First-principles data

MS1 gives CGaMnZr (P-6m2) a calculated band gap E_g of 0.00 eV. WC predicts that Ge4STe3 (R3m) (+1% biaxial strain in the (0001) plane) has a calculated band gap E_g of 0.18 eV. r²SCAN predicts that AlGe2La2 (C2/c) has a calculated band gap E_g of 0.00 eV. r²SCAN predicts that MoN5Zr4 (R-3m) has a calculated band gap E_g of 0.00 eV. HSE06 gives FRbSTl2 (P21/m) a calculated band gap E_g of 1.91 eV. HSE06 gives GeO4Zr (Cm) (on the lattice of TiGeO4) a calculated band gap E_g of 5.33 eV. GW (G0W0 from HSE06) gives Au2BrI (P-421m) a calculated band gap E_g of 2.53 eV. HSE06 gives BeGe2MgP4 (I-4) (on the lattice of MgBeSi2P4) a calculated band gap E_g of 1.84 eV.